Computed values

WC predicts that BaMgSi (barium magnesium silicide) [P4/nmm] has a calculated Eg of 0.0 eV.
r²SCAN gives La2O6S [I-42m] a main component Vzz of the EFG tensor at La of -19.3 ×10²¹ V/m², a La quadrupolar asymmetry parameter ηQ of 0.33, an unsigned quadrupole coupling constant (QCC) of La of 96.2 MHz, a maximum lanthanum nuclear quadrupole resonance (NQR) frequency of 20.4 MHz, a main component Vzz of the EFG tensor at S of -0.28 ×10²¹ V/m² and a S quadrupolar asymmetry parameter ηQ of 0.00.
r²SCAN predicts that Ti4VS8 (titanium vanadium sulfide) [C2/m] has a N(EF) of 0.41 per eV per atom.
r2SCAN+rVV10 gives Rb2SSb2Sc2 [I4/mmm] a volume-normalized absorption cross section of a small nanosphere in water (400–700 nm) of 14 μm²/μm³ and a volume-normalized absorption cross section of a small nanosphere in water (700–1350 nm) of 4.0 μm²/μm³.